formula & space group & method & result \\
\hline
B2 LiMg & - & DFT-PBE & unit cell volume (2 atoms) 40.44 Å³; volume per atom 20.22 Å³ \\
ScAlN$_{2}$ & C2/m & DFT-PBEsol & unit cell volume 157.1 Å³; number of formula units Z 4; volume per atom 9.822 Å³ \\
YOCl & Pmmn & DFT (r2SCAN) & unit cell volume (Z = 2) 135.4 Å³; volume per atom 22.57 Å³ \\
LiReN$_{2}$ & P6$_{3}$/mmc & r2SCAN+rVV10 & unit cell volume 72.48 Å³; number of atoms in the cell 8 \\
zircon-type ScVO4 & I41/amd & hybrid DFT (HSE06) & unit cell volume (Z = 4) 281.5 Å³ \\
Y2TaC2 & C2/c & DFT (r2SCAN) & unit cell volume 346.4 Å³; number of formula units Z 4; volume per atom 17.32 Å³ \\
ordered Ca$_{0.2}$Sr$_{0.8}$O & C2/m & DFT-PBEsol & unit cell volume 325.2 Å³; number of atoms in the cell 20 \\
Cu$_{2}$AlSi$_{2}$As$_{3}$Se$_{2}$ & Imm2 & hybrid DFT (HSE06) & unit cell volume 426.4 Å³; number of atoms in the cell 20 \\